DFT results

[MS0] KC₂S₂ [I4/mmm, tetragonal]: cell volume V (Z = 4) = 504.1 Å³
[MACE-MPA-0+D3(BJ) (machine-learned potential)] AgAlSe2 [P-4m2]: cell volume V = 96.74 Å³, number of formula units Z = 1
[r2SCAN+rVV10] Tl₆OSe₂ [C2/m, monoclinic]: cell volume V (Z = 2) = 501.3 Å³
[r2SCAN+rVV10] PtGeS4 [P2/m]: cell volume V = 116.8 Å³, number of atoms in the cell = 6, volume per atom = 19.47 Å³